When a (001) slab of zirconium silicon sulfide (ZrSiS) (space group P4/nmm, no. 129) is calculated with RPBE, the N adsorption energy (RPBE) is 2.00 eV.